Calculated properties

Calculations on SrMnNpO₅ (strontium manganese neptunium oxide) (P1̄, no. 2) with r²SCAN+U yield a field gradient Vzz (Sr) of 7.07 ×10²¹ V/m², a field gradient's asymmetry (Sr) of 0.55, a quadrupole coupling size (Sr) of 52.2 MHz, a highest NQR line (Sr) of 8.48 MHz, a field gradient Vzz (Mn) of -4.72 ×10²¹ V/m² and a field gradient's asymmetry (Mn) of 0.88.
Calculations on Nb₅Ni₄As₄ (niobium nickel arsenide) (I4/m, no. 87) with r²SCAN yield a field gradient Vzz (Ni) of -2.44 ×10²¹ V/m², a field gradient's asymmetry (Ni) of 0.56, a quadrupole coupling size (Ni) of 9.54 MHz, a highest NQR line (Ni) of 5.02 MHz, a field gradient Vzz (As) of 2.65 ×10²¹ V/m² and a field gradient's asymmetry (As) of 0.80.
Calculations on Ti₃Mo₂Zn intermetallic (Cmmm, no. 65) with r²SCAN yield a field gradient Vzz (Mo) of -5.48 ×10²¹ V/m², a field gradient's asymmetry (Mo) of 0.94, a quadrupole coupling size (Mo) of 2.92 MHz, a highest NQR line (Mo) of 0.779 MHz, a field gradient Vzz (Zn) of 2.95 ×10²¹ V/m² and a field gradient's asymmetry (Zn) of 0.39.
Calculations on NbCoAu intermetallic (Cmcm, no. 63) with r²SCAN yield a field gradient Vzz (Nb) of 2.37 ×10²¹ V/m², a field gradient's asymmetry (Nb) of 0.11, a quadrupole coupling size (Nb) of 18.3 MHz, a highest NQR line (Nb) of 3.06 MHz, a field gradient Vzz (Co) of 2.91 ×10²¹ V/m² and a field gradient's asymmetry (Co) of 0.44.
Calculations on Ca₂Ni₃PdGe₄ (calcium nickel palladium germanide) (P4̄m2, no. 115) with r²SCAN yield a field gradient Vzz (Ca) of 0.69 ×10²¹ V/m², a field gradient's asymmetry (Ca) of 0.07, a quadrupole coupling size (Ca) of 0.678 MHz, a highest NQR line (Ca) of 0.145 MHz, a field gradient Vzz (Pd) of 3.64 ×10²¹ V/m² and a field gradient's asymmetry (Pd) of 0.00.
With r²SCAN, we obtain for Ba₄LaNb₃O₁₅Ti (P3m1, no. 156) a field gradient Vzz (La) of -5.06 ×10²¹ V/m², a field gradient's asymmetry (La) of 0.00, a quadrupole coupling size (La) of 25.2 MHz, a highest NQR line (La) of 5.40 MHz, a field gradient Vzz (Ti) of 1.77 ×10²¹ V/m² and a field gradient's asymmetry (Ti) of 0.00.
Calculations on MoCr₂Ga intermetallic (Ama2, no. 40) with r²SCAN yield a field gradient Vzz (Mo) of 9.78 ×10²¹ V/m², a field gradient's asymmetry (Mo) of 0.39, a quadrupole coupling size (Mo) of 5.20 MHz, a highest NQR line (Mo) of 1.52 MHz, a field gradient Vzz (Ga) of 2.06 ×10²¹ V/m² and a field gradient's asymmetry (Ga) of 0.09.
With r²SCAN, we obtain for Ca₃Zn₉Ge₂ (calcium zinc germanide) (Immm, no. 71) a field gradient Vzz (Ge) of 5.81 ×10²¹ V/m², a field gradient's asymmetry (Ge) of 0.04, a quadrupole coupling size (Ge) of 27.5 MHz and a highest NQR line (Ge) of 4.59 MHz.
Calculations on Ba₂Zn₃InGe₄ (barium zinc indium germanide) (P4̄m2, no. 115) with r²SCAN yield a field gradient Vzz (Ba) of 3.45 ×10²¹ V/m², a field gradient's asymmetry (Ba) of 0.49, a quadrupole coupling size (Ba) of 19.7 MHz, a highest NQR line (Ba) of 10.2 MHz, a field gradient Vzz (In) of -5.87 ×10²¹ V/m² and a field gradient's asymmetry (In) of 0.00.
With r²SCAN, we obtain for BaO₆SiTe (P3̄1c, no. 163) a field gradient Vzz (Te) of 2.93 ×10²¹ V/m², a field gradient's asymmetry (Te) of 0.00, a field gradient Vzz (O) of 10.1 ×10²¹ V/m², a field gradient's asymmetry (O) of 0.62, a quadrupole coupling size (O) of 6.27 MHz and a highest NQR line (O) of 1.76 MHz.
With r²SCAN, we obtain for Pu2TcAu (P4/mmm) a field gradient Vzz (Tc) of 9.04 ×10²¹ V/m², a field gradient's asymmetry (Tc) of 0.00, a quadrupole coupling size (Tc) of 28.2 MHz and a highest NQR line (Tc) of 4.70 MHz.
With r²SCAN, we obtain for Re₆RhPt intermetallic (P6̄m2, no. 187) a field gradient Vzz (Rh) of -2.73 ×10²¹ V/m² and a field gradient's asymmetry (Rh) of 0.00.
With r²SCAN, we obtain for MgZr(SO4)3 (R3c) a field gradient Vzz (Mg) of 0.083 ×10²¹ V/m², a field gradient's asymmetry (Mg) of 0.00, a quadrupole coupling size (Mg) of 0.401 MHz, a highest NQR line (Mg) of 0.120 MHz, a field gradient Vzz (Zr) of 1.79 ×10²¹ V/m² and a field gradient's asymmetry (Zr) of 0.00.
With r²SCAN, we obtain for Ba₄MgO₁₂Sb₃ (Im3̄m, no. 229) a field gradient Vzz (Ba) of -3.06 ×10²¹ V/m², a field gradient's asymmetry (Ba) of 0.00, a quadrupole coupling size (Ba) of 17.4 MHz, a highest NQR line (Ba) of 8.72 MHz, a field gradient Vzz (Mg) of 0.00 ×10²¹ V/m² and a field gradient Vzz (Sb) of -19.0 ×10²¹ V/m².
Calculations on Ta₆Nb₅Al intermetallic (Immm, no. 71) with r²SCAN yield a field gradient Vzz (Al) of -0.33 ×10²¹ V/m², a field gradient's asymmetry (Al) of 0.91, a quadrupole coupling size (Al) of 1.18 MHz and a highest NQR line (Al) of 0.316 MHz.
With r²SCAN, we obtain for AgBiO2 (C2/m) a field gradient Vzz (Bi) of -42.8 ×10²¹ V/m², a field gradient's asymmetry (Bi) of 0.41, a quadrupole coupling size (Bi) of 437 MHz and a highest NQR line (Bi) of 71.8 MHz.
With r²SCAN+rVV10, we obtain for NbMoTe4 (Pm) a field gradient Vzz (Nb) of -7.14 ×10²¹ V/m², a field gradient's asymmetry (Nb) of 0.26, a quadrupole coupling size (Nb) of 55.2 MHz, a highest NQR line (Nb) of 9.16 MHz, a field gradient Vzz (Mo) of -6.62 ×10²¹ V/m² and a field gradient's asymmetry (Mo) of 0.13.
With r²SCAN, we obtain for MoFeNi (C2/m) a field gradient Vzz (Fe) of -2.87 ×10²¹ V/m², a field gradient's asymmetry (Fe) of 0.43, a field gradient Vzz (Ni) of 2.79 ×10²¹ V/m², a field gradient's asymmetry (Ni) of 0.64, a quadrupole coupling size (Ni) of 10.9 MHz and a highest NQR line (Ni) of 5.83 MHz.
With r²SCAN, we obtain for PbAl2Ti2O8 (P-3) a field gradient Vzz (Ti) of -1.94 ×10²¹ V/m², a field gradient's asymmetry (Ti) of 0.00, a quadrupole coupling size (Ti) of 11.6 MHz and a highest NQR line (Ti) of 2.49 MHz.
Calculations on BrCl₃CuFr₂ (I4mm, no. 107) with r²SCAN+rVV10 yield a field gradient Vzz (Cu) of 6.28 ×10²¹ V/m², a field gradient's asymmetry (Cu) of 0.00, a quadrupole coupling size (Cu) of 33.4 MHz, a highest NQR line (Cu) of 16.7 MHz, a field gradient Vzz (Br) of 27.7 ×10²¹ V/m² and a field gradient's asymmetry (Br) of 0.00.
With r²SCAN, we obtain for Ba₂Ag₂Au₁₅ intermetallic (R3̄m, no. 166) a field gradient Vzz (Ba) of 6.47 ×10²¹ V/m², a field gradient's asymmetry (Ba) of 0.00, a quadrupole coupling size (Ba) of 36.9 MHz, a highest NQR line (Ba) of 18.5 MHz, a field gradient Vzz (Ag) of 5.41 ×10²¹ V/m² and a field gradient's asymmetry (Ag) of 0.00.
Calculations on BaIr₂GaB (barium iridium gallium boride) (I4mm, no. 107) with r²SCAN yield a field gradient Vzz (Ba) of -17.1 ×10²¹ V/m², a field gradient's asymmetry (Ba) of 0.00, a quadrupole coupling size (Ba) of 97.5 MHz, a highest NQR line (Ba) of 48.8 MHz, a field gradient Vzz (Ga) of -3.99 ×10²¹ V/m² and a field gradient's asymmetry (Ga) of 0.00.
With r²SCAN+U, we obtain for SrLaMnFeO6 (Cm) a field gradient Vzz (Sr) of -2.35 ×10²¹ V/m², a field gradient's asymmetry (Sr) of 0.57, a quadrupole coupling size (Sr) of 17.4 MHz, a highest NQR line (Sr) of 2.82 MHz, a field gradient Vzz (La) of -4.79 ×10²¹ V/m² and a field gradient's asymmetry (La) of 0.68.
With r²SCAN+U, we obtain for Sr₂FeO₄ (strontium iron oxide) (P2₁/c, no. 14) a field gradient Vzz (Fe) of 2.85 ×10²¹ V/m² and a field gradient's asymmetry (Fe) of 0.15.
With r²SCAN+rVV10, we obtain for Fr2Hg3Po2 (C2/m) a field gradient Vzz (Fr) of 12.8 ×10²¹ V/m², a field gradient's asymmetry (Fr) of 0.30, a field gradient Vzz (Po) of 67.2 ×10²¹ V/m² and a field gradient's asymmetry (Po) of 0.86.
With r²SCAN+rVV10, we obtain for Ge₂Na₄PbTe₆ (C2, no. 5) a field gradient Vzz (Pb) of -0.36 ×10²¹ V/m², a field gradient's asymmetry (Pb) of 0.04, a field gradient Vzz (Ge) of -4.23 ×10²¹ V/m², a field gradient's asymmetry (Ge) of 0.05, a quadrupole coupling size (Ge) of 20.0 MHz and a highest NQR line (Ge) of 3.34 MHz.
Calculations on C₁₄H₁₅AlBCl₄NO₂ (P1̄, no. 2) with r²SCAN+rVV10 yield a field gradient Vzz (N) of -1.61 ×10²¹ V/m², a field gradient's asymmetry (N) of 0.57, a quadrupole coupling size (N) of 0.797 MHz, a highest NQR line (N) of 0.711 MHz, a field gradient Vzz (Al) of -0.38 ×10²¹ V/m² and a field gradient's asymmetry (Al) of 0.70.
Calculations on ScPd5Al2 (I4/mmm) with r²SCAN yield a field gradient Vzz (Sc) of -0.68 ×10²¹ V/m², a field gradient's asymmetry (Sc) of 0.00, a quadrupole coupling size (Sc) of 3.63 MHz, a highest NQR line (Sc) of 0.777 MHz, a field gradient Vzz (Al) of -0.76 ×10²¹ V/m² and a field gradient's asymmetry (Al) of 0.00.
Calculations on Hf₃CoNi₂Al₃ intermetallic (P6̄2m, no. 189) with r²SCAN yield a field gradient Vzz (Al) of 0.36 ×10²¹ V/m², a field gradient's asymmetry (Al) of 0.12, a quadrupole coupling size (Al) of 1.28 MHz and a highest NQR line (Al) of 0.383 MHz.
With r²SCAN+rVV10, we obtain for Ca₂SnI₆ (calcium tin iodide) (P3̄1m, no. 162) a field gradient Vzz (Ca) of 0.151 ×10²¹ V/m², a field gradient's asymmetry (Ca) of 0.00, a quadrupole coupling size (Ca) of 0.149 MHz, a highest NQR line (Ca) of 0.032 MHz, a field gradient Vzz (Sn) of 0.33 ×10²¹ V/m² and a field gradient's asymmetry (Sn) of 0.00.
With r²SCAN, we obtain for BCa₂N₂ (I4/mmm, no. 139) a field gradient Vzz (Ca) of 5.62 ×10²¹ V/m², a field gradient's asymmetry (Ca) of 0.00, a quadrupole coupling size (Ca) of 5.55 MHz, a highest NQR line (Ca) of 1.19 MHz, a field gradient Vzz (B) of -3.71 ×10²¹ V/m² and a field gradient's asymmetry (B) of 0.00.
With r²SCAN+U+rVV10, we obtain for CsSnVBr6 (P312) a field gradient Vzz (Cs) of -6.19 ×10²¹ V/m², a field gradient's asymmetry (Cs) of 0.00, a quadrupole coupling size (Cs) of 0.513 MHz, a highest NQR line (Cs) of 0.110 MHz, a field gradient Vzz (Sn) of 1.57 ×10²¹ V/m² and a field gradient's asymmetry (Sn) of 0.00.